compound	symmetry	theory	magnetic moment [μB per formula unit]
BaCo₂P₂	I4/mmm, No. 139	PBEsol	0.67